Simulation summary

Compound; Symmetry; Case; Method; Remark; Result
BiCuO2; P21/m; holes; r²SCAN with spin–orbit coupling; The undoped crystal's own electrons and holes change the coefficient by 10 μV/K or more up to 10¹⁹ per cm³ at 900 K, and the second set's often at heavier doping and lower temperature too. Those values, of which some even have their sign reversed, hang on the gap, and on giving electrons and holes the same relaxation time. r2SCAN usually makes a gap too narrow. HSE06 gives these bands a gap of 1.75 eV; "(PF/τ)_max (300 K) 18 ×10¹⁰ W/(m K² s); (PF/τ)_max (600 K) 38 ×10¹⁰ W/(m K² s); (PF/τ)_max (900 K) 45 ×10¹⁰ W/(m K² s)"
TaMn4Rh; F-43m, No. 216; -; r²SCAN; -; "density of states at the Fermi energy including spin-orbit interaction 0.56 per eV per atom; cohesive energy E_c including the spin-orbit interaction 4.34 eV/atom"
TlLi2BiCl6; R-3, No. 148; -; r²SCAN; -; electron effective mass 0.86 m0
Tm2O2(CN2); P-3m1, No. 164; electrons in the conduction band; r²SCAN with spin–orbit coupling; -; "Seebeck coefficient at 900 K and a carrier concentration of 1e+18 cm⁻³ -607 μV K⁻¹; Seebeck coefficient at 900 K and a carrier concentration of 1e+19 cm⁻³ -410 μV K⁻¹; Seebeck coefficient at 900 K and a carrier concentration of 1e+20 cm⁻³ -223 μV K⁻¹; Seebeck coefficient at 900 K and a carrier concentration of 1e+21 cm⁻³ -99 μV K⁻¹"
Sr2RhGe; R3m, No. 160; -; r²SCAN+rVV10; -; "G 9.6 GPa; elastic modulus (E) 26.0 GPa; Poisson coefficient 0.36; density ρ 4.49 g/cm^3; bulk modulus of elasticity 27.3 GPa; A_U 4.4"
ScRuPdSn; F-43m; -; r²SCAN; -; "absorption cross section per unit volume of a small sphere in water from 400 to 700 nm 15 μm²/μm³; absorption cross section per unit volume of a small sphere in water from 700 to 1350 nm 7.8 μm²/μm³"
Mg2Ge2P3As; C2, No. 5; P1 chemical order, 67% hetero-pairs; PBEsol; -; energy relative to the ordered C2 structure 0.001 meV atom⁻¹
Fe3Ir2Pt4Ni3; P2/m, No. 10; -; PET-OMat-S (machine-learned potential); -; lowest zone-centre optic mode frequency (negative when imaginary) 74.88 1/cm
(100)-oriented MgNiGe surface; Pnma, No. 62; terminated by a half layer of Mg over Ni, Ge, Ge, Ni, 2 Mg and Ni; r²SCAN; -; mean of the two principal surface stresses (tension positive) 1.7 N/m
Tl2MnBr3Cl; Immm; -; r²SCAN+U+rVV10; -; VB1–VB2 splitting in the spin channel of the VBM 0.14 eV
indium monoselenide; Pnnm, No. 58; absolute temperature 600 K; r²SCAN+rVV10; -; "a-axis κ_ph within one 100 nm crystallite 0.83 W/(m·K); intragrain lattice thermal conductivity along b for a grain size of 100 nm 1.6 W/(m·K); phonon thermal conductivity in the c direction inside one 100 nm grain 1.7 W/(m·K)"
Ni5Ge2Si; I4/mmm, No. 139; -; r²SCAN; -; magnetization M 0.00 μB per atom
CaAg2Au10; Fmmm, No. 69; -; r²SCAN; -; "average net Bader charge per Ca atom 1.54 e; average net Bader charge per Ag atom 0.17 e; average net Bader charge per Au atom -0.19 e"
Cd2BeTe3; Cmc2_1, No. 36; -; r²SCAN; -; magnetization M 0.00 μB per atom
InAl2Sb3; Cc; In on Al's site, site 4a at 0.0 0.25 0.5, in the growth that favours it most; r²SCAN+rVV10 with HSE06 band edges; -; midgap formation energy 0.02 eV
NaLiHfGeO5; P21; -; r²SCAN+rVV10; -; enthalpy of formation -2.60 eV/atom
hexagonal LaSeF (10-10)/orthorhombic CaH2 (001) junction; -; -; r²SCAN+rVV10; -; "work per unit area to separate the interface into two free surfaces 0.52 J/m²; shortest distance across the interface 2.22 angstrom; interfacial dipole 0.36 eV"
VNi2; Cmcm, No. 63; -; r²SCAN; -; enthalpy of formation -0.18 eV/atom
Sc8AlC4; I4/m, No. 87; -; r²SCAN; -; "relative change in magnetic moment per unit volumetric strain, (dM/M)/(dV/V) 3.31; bulk modulus of elasticity 90.8 GPa"
melt-quenched amorphous Si0.57Al0.43OxNy (N/(N+O) = 0.37); -; -; r²SCAN; a learned potential made the glass; ε_s 7.366
MnCo2Pb3; Cmmm; on the lattice of MnCo2Sn3; PBEsol; -; lowest zone-centre optic mode frequency (negative when imaginary) 62.44 1/cm
Ta2FeB2; Immm, No. 71; -; r²SCAN; -; magnetic moment at the Fe site 1.99 Bohr magnetons
TaRu; P4/mmm; -; G0W0 from r²SCAN; -; "G0W0 quasiparticle lifetime of electrons 2 eV above the Fermi level 4.2 fs; mean free path for inelastic scattering of 2 eV electrons at the G0W0 level 2.1 nm; mean free path for inelastic scattering of 5 eV electrons at the G0W0 level 1.0 nm; G0W0 quasiparticle lifetime of holes 2 eV below the Fermi level 11.1 fs; hot-hole inelastic mean free path λ_h at 2 eV from one-shot GW 6.3 nm"
RaPuF6; R-3m, No. 166; -; r²SCAN+U; -; saturation magnetization 0.21 T